First-principles data

r²SCAN run on Mn3Fe3Ga2 (space group Pmmm, No. 47), (0 0 1)-oriented surface, terminated by MnFe over MnGa and, on the other side, terminated by MnGa over 2 Fe finished: avg. surface energy γ_s = 1.86 J/m², mean tensile surface stress averaged over in-plane directions = 1.4 N/m
r²SCAN run on In5Ga2As2Sb5 (space group R3m, No. 160), at 2 GPa finished: a = 4.406 Å, lattice parameter c = 75.78 Å, density = 5.757 g/cm^3, average nearest-neighbor distance = 2.652 Å, minimum distance from In to its nearest neighbors = 2.613 Å, longest In bond length in the first coordination shell = 2.812 Å
r2SCAN+rVV10 run on Cs3Sm3NpS8 (space group R-3m) finished: electron effective mass = 4.20 m0
r²SCAN run on BiRhO3 (space group Cmcm) finished: magnetization M = 0.0 μ_B/atom
r²SCAN run on Lu4Si6P3N17 (space group Cm, No. 8) finished: compression modulus = 189 GPa
r2SCAN with spin–orbit coupling run on B20 RuGe (space group P213) (remark: The undoped crystal's own electrons and holes change the coefficient by 10 μV/K or more up to 10²⁰ per cm³ at 300 K, up to 10²¹ at 600 K and up to 10²¹ at 900 K, and the second set's often at heavier doping and lower temperature too. Those values, of which some even have their sign reversed, hang on the gap, and on giving electrons and holes the same relaxation time. HSE06 gives these bands a gap of 0.52 eV) finished: intrinsic S at T = 300 K (DOS scattering model) = 108 μV/K, intrinsic S at T = 600 K (DOS scattering model) = 63 μV/K, intrinsic S at T = 900 K (DOS scattering model) = 59 μV/K
r²SCAN run on InVO4 (space group C2/m, No. 12) finished: electron effective mass along b = 0.66 m0, electron m* at 15° relative to [101] = 14 m0, electron m* at 20° relative to [10−1] = 40 m0
r²SCAN run on Zr2AlGe (space group P21/m, No. 11) finished: avg. Bader charge (Zr) = 1.23 e, avg. Bader charge (Al) = -0.30 e, avg. Bader charge (Ge) = -2.16 e
optB88-vdW run on LiAlP2S6, Te on the P site (Te_{P}) in a sheet, 1 in every 8 substituted (remark: doubtful: it includes the strain energy of another functional's geometry) finished: substitution energy E_sub = 3.2 eV
r²SCAN run on Ag2InGeS4 (space group I-4, No. 82) finished: N(E_F) = 0.42 per eV per atom
r2SCAN+rVV10 run on InGe6Te8 (space group R-3, No. 148) finished: compression modulus = 24 GPa
r²SCAN run on Tl2CdF8 (space group C2/m) finished: energy above the convex hull = 33 meV/atom, atomization energy per atom = 3.22 eV/atom, density = 6.71 g/cm^3, spin-orbit-corrected formation energy per atom = -2.080 eV/atom
r2SCAN+U run on Mn5Si3O12 (space group I41/a, No. 88) finished: theoretical energy gap = 1.3 eV
r2SCAN+rVV10 run on C11H8BrN3O3 (space group P21, No. 4) finished: minimum hydrogen–nitrogen bond distance d_min = 1.01 Å, minimum carbon–hydrogen bond distance d_min = 1.08 Å, minimum carbon–nitrogen bond distance d_min = 1.16 Å, minimum oxygen–nitrogen bond distance d_min = 1.22 Å, minimum carbon–oxygen bond distance d_min = 1.35 Å, closest C–C contact distance = 1.38 Å
r²SCAN run on Pd8Bi2As (space group C2/m) finished: 4s-projected electron count per As site in the occupied bands = 1.6, centroid of the occupied As 4s PDOS (E_F = 0) = -12.14 eV, 4p-projected electron count per As site in the occupied bands = 3.4, centroid of the occupied As 4p PDOS (E_F = 0) = -4.97 eV
r2SCAN+rVV10 run on Tl2ThI2Br4 (space group C2/m, No. 12) finished: electron mass 19° off the c-axis = 1.1 m0, m_e* at 19° from the (100) plane normal = 1.9 m0, electron effective mass along b = 3.9 m0